r²SCAN+U+rVV10 gives Cs2KCrBr6 (Fm-3m) a valence-band separation E_v1 − E_v2 within the VBM spin channel of 0.00 eV.
DFT-r2SCAN predicts that Cu2SeCl2 (C2/c) has an enthalpy of formation of -0.5 eV atom⁻¹.
DFT (LDA) gives IrMnSi₂ (Fm-3m, no. 225) (compare: mixture) a volume in the local-density approximation of 11.56 Å^3/atom and an E_f (LDA) of -0.528 eV atom⁻¹.
r²SCAN shifted to the HSE06 gap predicts that Ag3V4O12 (P1) has a refractive index extrapolated to infinite wavelength of 3.08, an electronic dielectric constant of 9.49, a n(589 nm) of 2.63, a birefringence in the long-wavelength limit of 1.079, a Δn at 589 nm of 0.485 and an energy at which direct absorption first reaches 1 per micrometre of 0.81 eV.
DFT-HSE06 gives Hᵢ in BaSe₃ (P-42₁m, no. 113) (remark: further charges may be stable) a (+/-) thermodynamic transition level above the valence band edge of 1.06 eV and a (+/-) thermodynamic transition level below the conduction band edge of 0.86 eV.
PET-MAD-S 1.6 (machine-learned potential) predicts that GaLiSe₂ (P-4m2, no. 115) has an enthalpy of formation of -1.0 eV atom⁻¹.
r²SCAN+rVV10 predicts that C₁₆H₈In₂O₁₀ (I4₁22, no. 98) has a m_e* in the ab plane of 44 m₀ and an electron effective mass along [001] of 18 m₀.
DFT-r2SCAN gives SnInPd₂ (Imma, no. 74) a ρλ figure of merit along the worst transport axis of 16.8 ×10⁻¹⁶ Ω m².
SevenNet-0 (machine-learned potential) predicts that Va_Sr (q = 0) in Mg₂Ca₆Sr (P4/mmm, no. 123) (36-atom cell, from the pure elements) has an E_form of 1.2 eV.
DFT-PBEsol gives Cd₂GeSiAs₄ (I-4, no. 82) (at 1.5 GPa) (remark: without LO-TO splitting) a maximum zone-center phonon frequency (no LO-TO splitting) of 382 cm-1.
r²SCAN+U predicts that CuMn2InO4 (P-3m1) has a mean atomic volume of 14 Å^3/atom.
r²SCAN+rVV10 gives C₁₇H₁₄ClIO₂S (P-1, no. 2) an enthalpy of formation of -0.1 eV atom⁻¹.
DFT-r2SCAN predicts that MnNi4Sb (C2/m) has a B_0 of 167 GPa.
r²SCAN+U gives MgFeVP₄O₁₄ (P1, no. 1) an avg. Bader charge (Mg) of 1.78 e, an avg. Bader charge (Fe) of 2.06 e, an avg. Bader charge (V) of 2.07 e, an avg. Bader charge (P) of 3.89 e and an avg. Bader charge (O) of -1.53 e.
r²SCAN+rVV10 predicts that TaSc₂S₅ (C2/m, no. 12) has an enthalpy of formation of -1.8 eV atom⁻¹.
r²SCAN+rVV10 gives a (10-1) slab of C₆H₈KN₅O₂ (C2/c, no. 15) (a half layer of K termination above 2 H, from the bulk band edges) an E_vac − E_VBM of 5.8 eV.
DFT-r2SCAN predicts that Mo2NiB2 (Immm) has an interband ε_2 at 3 eV of 20 and an interband ε_2 at 5 eV of 12.
PET-MAD-S 1.6 (machine-learned potential) gives CaAg2GeS4 (I-42m) (remark: without LO-TO splitting) a maximum zone-center phonon frequency (no LO-TO splitting) of 378 cm-1.
DFT-HSE06 gives C28H12F4N4O2S2 (P-1) a theoretical minimum direct band gap of 0.78 eV and a theoretical band gap with SOC of 0.76 eV.
DFT-r2SCAN predicts that GaRhFeTa (F-43m, no. 216) has a magnetization M of 0.0 μB/atom.
DFT-r2SCAN gives Ag₅Sr (P6/mmm, no. 191) an avg. Bader charge (Sr) of 1.44 e and an avg. Bader charge (Ag) of -0.29 e.
DFT-r2SCAN gives Ga₃Ni₁₂V (P4/mmm, no. 123) a N(E_F) of 0.53 per eV per atom.
DFT-r2SCAN gives DyKS₂ (R-3m, no. 166) (remark: 4f moments left out) a magnetization M of 0.0 μB/atom.
r²SCAN+rVV10 gives Mg₅CaSb₄ (P-3m1, no. 164) an enthalpy of formation of -0.7 eV atom⁻¹.
DFT-r2SCAN predicts that Ni₇Ca₃B₂ (R-3m, no. 166) (remark: metallic, and in good metals electrons carry most of the heat) has an electronic part of the thermal conductivity at 300 K derived from the electrical resistivity via the W–F law of 31 W m-1 K-1, a Pugh's ductility index (B/G) of 1.92, a P-wave velocity V_P of 5.78 km/s, a shear-wave speed c_s of 3.20 km/s, a Debye sound velocity v_D of 3.57 km/s, a Debye temperature of 449 K and a κ_min of 1.2 W m-1 K-1.
DFT-r2SCAN gives Cu₂Ba₂SbO₆ (C2/m, no. 12) a mean Cu spin magnetic moment including the spin polarization it induces of 0.50 μ_B.
BEEF-vdW gives rhodochrosite (MnCO3) (R-3c) a cell parameter a of 4.838 angstrom and a unit-cell parameter c of 16.014 angstrom. In the lab, it shows a = 4.777, c = 15.66 Å (rhodochrosite, synthetic).
DFT-HSE06 gives WGeSi (P4/mmm, no. 123) (remark: doubtful: it includes the strain energy of another functional's geometry) an enthalpy of formation of -0.1 eV atom⁻¹.
DFT-r2SCAN predicts that LaMgPt2 (R-3m) has a C11 of 150 GPa, a C12 of 65.2 GPa, a C13 of 75.9 GPa, a C33 of 116 GPa, a C44 of 37.7 GPa and a C14 of -0.9 GPa.
r²SCAN+SOC gives NiV₁₂ (R-3m, no. 166) a MAE per unit volume of -0.22 MJ/m³, a MAE of -0.039 meV per magnetic atom and a magnetization due to electron spin of 0.08 T.
DFT-r2SCAN gives TiP₂ (P4/nmm, no. 129) a Ti-3d N(E_F) per eV per Ti atom of 0.57 and a P-3p N(E_F) per eV per P atom of 0.23.
r²SCAN+rVV10 shifted to the HSE06 gap predicts that (C2H10N2)Br2 (C2/m) has an energy at which direct absorption first reaches 1 per micrometre of 5.97 eV, a theoretical optical absorption onset relative to E_g of 0.06 eV, an energy at which direct absorption first reaches 10 per micrometre of 6.11 eV, a direct absorption coefficient at 589 nm of 0.00 per μm and a photovoltaic efficiency limit of a 0.5 μm film from direct optical transitions of 0.0 %.